Simulation summary

Q: What does PET-OMAD-S+D3(BJ) (machine-learned potential) give for Sc2GaN3 in Cmcm ((100) in-plane biaxial strain of +1.5%)?
A: The E(ε) − E(0) is 4.434 meV/atom and the mean in-plane stress (negative in compression) is 3.869 GPa.

Task: estimate the PBEsol result for Mg4Si3GeN8 in P1 (+2.4% [010] uniaxial strain, lateral dimensions fixed).
Answer: E(ε) − E(0) 5.706 meV/atom and uniaxial normal stress (compression negative) 6.893 GPa

Q: What does PBEsol give for HgCs2GeSe4 in I-42m (uniaxial strain ε = -3.6% along [110])?
A: The E(ε) − E(0) is 1.934 meV/atom and the uniaxial normal stress (compression negative) is -0.547 GPa.

Q: What does r2SCAN give for YSc5WO12 in P1 (-2% biaxial strain in the (001) plane)?
A: The E(ε) − E(0) is 9.084 meV/atom and the mean in-plane stress (negative in compression) is -6.339 GPa.

Q: What does PET-OMAD-S (machine-learned potential) give for atokite (SnPd3) ((111) in-plane biaxial strain of +1.5%)?
A: The E(ε) − E(0) is 5.685 meV/atom and the mean in-plane stress (negative in compression) is 3.689 GPa.

Q: What does PBEsol give for InGa3P2Sb2 in Cmm2 (+1.5% uniaxial strain along [100])?
A: The E(ε) − E(0) is 1.425 meV/atom and the uniaxial normal stress (compression negative) is 1.257 GPa.

Q: What does non-SCC DFTB (tight binding) give for β-tridymite silica (+2.25% shear deformation between [11-20] and [0001])?
A: The E(ε) − E(0) is 1.217 meV/atom and the stress in shear is 1.069 GPa.

Q: What does MACE-MPA-0 (machine-learned potential) give for InPt5Ge in P4/mmm ((001) in-plane biaxial strain of +1.5%)?
A: The E(ε) − E(0) is 4.835 meV/atom and the mean in-plane stress (negative in compression) is 2.990 GPa.

Q: What does TM give for SnB2TiS6 in R-3 (+1% biaxial (0001) strain at constant perpendicular cell length)?
A: The E(ε) − E(0) is 1.851 meV/atom and the mean in-plane stress (negative in compression) is 1.613 GPa.

Q: What does r2SCAN give for ZrMo2O8 in C2/c (-2% uniaxial strain along [100])?
A: The E(ε) − E(0) is 1.534 meV/atom and the uniaxial normal stress (compression negative) is -1.810 GPa.

Task: estimate the PBEsol result for Ni2Fe7 in P-3m1 ((0001) in-plane biaxial strain of +2.4%).
Answer: E(ε) − E(0) 16.08 meV/atom and mean in-plane stress (negative in compression) 9.623 GPa

Task: estimate the PET-OMat-S (machine-learned potential) result for Co2Y2LaB2O3 in I4/mmm (+1% biaxial (001) strain at constant perpendicular cell length).
Answer: E(ε) − E(0) 2.590 meV/atom and mean in-plane stress (negative in compression) 3.230 GPa

Q: What does r2SCAN give for Al4SiC4 in P63mc (+0.75% biaxial strain in the (0001) plane)?
A: The E(ε) − E(0) is 1.882 meV/atom and the mean in-plane stress (negative in compression) is 3.534 GPa.

Task: estimate the r2SCAN+SOC result for A15 niobium-germanium in Pm-3n (uniaxial strain ε = +0.75% along [110]) (remark: doubtful).
Answer: E(ε) − E(0) -0.228 meV/atom

Q: What does r2SCAN give for orthorhombic indium vanadate (+1.6% [100] uniaxial strain, lateral dimensions fixed)?
A: The E(ε) − E(0) is 2.302 meV/atom and the uniaxial normal stress (compression negative) is 3.378 GPa.

Q: What does r2SCAN+D3(BJ) give for MgCa3O4 in Cmmm (uniaxial strain ε = -1.6% along [001])?
A: The E(ε) − E(0) is 2.094 meV/atom and the uniaxial normal stress (compression negative) is -3.365 GPa.

Q: What does MACE-MPA-0 (machine-learned potential) give for Au2Pt2Mo in P-3m1 (uniaxial strain ε = -1% along [1-100])?
A: The E(ε) − E(0) is 0.793 meV/atom and the uniaxial normal stress (compression negative) is -1.541 GPa.

Task: estimate the PET-OMAD-S (machine-learned potential) result for SnCu3 in P63/mmc ((0001) in-plane biaxial strain of +2%).
Answer: E(ε) − E(0) 4.410 meV/atom and mean in-plane stress (negative in compression) 2.403 GPa

Task: estimate the rVV10 result for delta-gallium selenide in P63mc (+2% [1-100] uniaxial strain, lateral dimensions fixed).
Answer: E(ε) − E(0) 2.674 meV/atom and uniaxial normal stress (compression negative) 1.638 GPa

Task: estimate the MACE-MPA-0 (machine-learned potential) result for RhMnCaP2 in I-4m2 (uniaxial strain ε = -1% along [100]).
Answer: E(ε) − E(0) 0.878 meV/atom and uniaxial normal stress (compression negative) -1.802 GPa